DFT results

PBEsol+D3(BJ) gives BiTeF in P3m1 (remark: doubtful: it relaxed to a cell whose proportions differ from the given one's by over 8%) a lowest optical phonon at the zone centre (negative if imaginary) of 88.60 cm⁻¹.

r2SCAN meta-GGA predicts that In2AlN3 in P3m1 (-3% biaxial strain in the (0001) plane) has a lowest optical phonon at the zone centre (negative if imaginary) of 66.42 cm⁻¹, a mean lattice thermal conductivity at 300 K of 70.15 W/(m K), a lattice thermal conductivity across the c axis at 300 K of 81.12 W/(m K), a lattice thermal conductivity along the c axis at 300 K of 48.23 W/(m K) and a mean lattice thermal conductivity at 300 K with a single isotope of each element of 70.67 W/(m K).

PET-OMAD-S (machine-learned potential) predicts that monoclinic BaPbS2 in Pm (in the unit cell of BaSnS2) has a lowest optical phonon at the zone centre (negative if imaginary) of 48.10 cm⁻¹.

r2SCAN meta-GGA gives orthorhombic ScZnZr4 in Cmmm (in the unit cell of ScZr4Mg) a lowest optical phonon at the zone centre (negative if imaginary) of 62.35 cm⁻¹.

r2SCAN meta-GGA predicts that monoclinic PSbSiZn in Cc ((001) plane strained biaxially by -0.75%) has a lowest optical phonon at the zone centre (negative if imaginary) of 76.85 cm⁻¹.

r2SCAN meta-GGA predicts that tetragonal As2CaIr2 in I4/mmm (in the unit cell of SrIr2As2) has a lowest optical phonon at the zone centre (negative if imaginary) of 69.29 cm⁻¹.

DFT-LDA gives tetragonal AuO4Sr2 in I4/mmm a lowest optical phonon at the zone centre (negative if imaginary) of 66.42 cm⁻¹.

vdW-DF-cx predicts that hexagonal BN (boron nitride) in P-6m2 (under uniaxial strain of +1% in the [0001] direction) has a lowest optical phonon at the zone centre (negative if imaginary) of 66.04 cm⁻¹.

PET-OMAD-S (machine-learned potential) predicts that Ga5N4As in I-4m2 has a lowest optical phonon at the zone centre (negative if imaginary) of 75.31 cm⁻¹.

DFT (PBEsol) predicts that hexagonal AgAlTi in P63/mmc (in the unit cell of TiPdAl) has a lowest optical phonon at the zone centre (negative if imaginary) of 84.74 cm⁻¹.

HSE06 hybrid DFT gives orthorhombic IrO3Pb2 in Immm a lowest optical phonon at the zone centre (negative if imaginary) of -134.3 cm⁻¹.

PET-OMAD-S (machine-learned potential) predicts that rhombohedral Cu3KP2Rb2 in R-3m has a lowest optical phonon at the zone centre (negative if imaginary) of 46.47 cm⁻¹.

HSE12s gives TaAu in Cmcm a lowest optical phonon at the zone centre (negative if imaginary) of 47.88 cm⁻¹.

r2SCAN meta-GGA predicts that rhombohedral ZnSiO3 (zinc metasilicate) in R32 has a lowest optical phonon at the zone centre (negative if imaginary) of 90.61 cm⁻¹, a mean lattice thermal conductivity at 300 K of 7.498 W/(m K), a lattice thermal conductivity across the c axis at 300 K of 6.941 W/(m K) and a mean lattice thermal conductivity at 300 K with a single isotope of each element of 7.612 W/(m K).

DFT (PBEsol) predicts that hexagonal Ge2SiTi6 in P-62m has a lowest optical phonon at the zone centre (negative if imaginary) of 135.0 cm⁻¹, a resistivity from phonons at 300 K (in the basal plane) of 69.37 μΩ cm, a resistivity from phonons at 300 K (along c) of 13.15 μΩ cm, an electron-phonon coupling constant λ of 0.169 and an electrons' mean free path at 300 K of 8.173 nm.

r2SCAN meta-GGA predicts that rhombohedral As2In5NP2 in R3m ((0001) plane strained biaxially by -1.6%) has a lowest optical phonon at the zone centre (negative if imaginary) of 32.42 cm⁻¹.

HSE06 hybrid DFT predicts that tetragonal Co2NiPt in P4/mmm has a lowest optical phonon at the zone centre (negative if imaginary) of 148.3 cm⁻¹.

DFT (PBEsol) predicts that L12 InPt3 in Pm-3m has a lowest optical phonon at the zone centre (negative if imaginary) of 103.2 cm⁻¹, an electron-phonon coupling constant λ of 0.394 and an electrons' mean free path at 300 K of 5.645 nm.

DFT (PBEsol) predicts that AgCuZnGeS4 in I-4 has a lowest optical phonon at the zone centre (negative if imaginary) of 57.67 cm⁻¹.

PET-MAD-S 1.6+D3(BJ) (machine-learned potential) predicts that RbH2I in Pmmn has a lowest optical phonon at the zone centre (negative if imaginary) of -261.3 cm⁻¹.

r2SCAN meta-GGA predicts that AgCd2GaTe4 in I-42m (-0.5% biaxial strain in the (001) plane) has a lowest optical phonon at the zone centre (negative if imaginary) of 32.25 cm⁻¹.

r2SCAN meta-GGA gives monoclinic AlAs3Ga3N in Pm a lowest optical phonon at the zone centre (negative if imaginary) of 57.58 cm⁻¹.

r2SCAN meta-GGA predicts that triclinic B3CsS5 in P1 has a lowest optical phonon at the zone centre (negative if imaginary) of 53.79 cm⁻¹, a mean electronic relative permittivity of 3.805 and a long-wavelength refractive index (mean over directions) of 1.951.

DFT-LDA predicts that GaAlAsSb in P3m1 has a lowest optical phonon at the zone centre (negative if imaginary) of 50.29 cm⁻¹.